[GGA-PBEsol] CeRuSn [C2/m]: product of λ and the phonons' mean square energy = 48 meV², logarithmic mean energy of the phonons that couple = 12.6 meV
[GGA-PBEsol] Ca3Rh4Sn4 [I-43m]: product of λ and the phonons' mean square energy = 64 meV², logarithmic mean energy of the phonons that couple = 10.5 meV